zinc-blende CdSe in F-43m; HSE06 with spin-orbit coupling; SOC-included electronic gap at the HSE06 level: 1.45 eV; E_inv (HSE06, negative for inverted bands): 1.45 eV